First-principles data

Compound; Space group; Method; Result
Li2La2Si3; Cmcm; r2SCAN meta-GGA; unit-cell volume (Z = 4) 590.8 Å³
Ba5 P3 Zr2; #156; r2SCAN meta-GGA; "unit cell volume 410.9 Å³; number of formula units Z 1; volume per atom 41.09 Å³"
GdIrAgH6; F-43m; r2SCAN meta-GGA; "unit cell volume 348.8 Å³; number of atoms in the cell 36"
O6 Si2 Ti1; #5; DFT (PBEsol); "cell volume 265.6 Å³; number of formula units Z 2; volume per atom 14.75 Å³"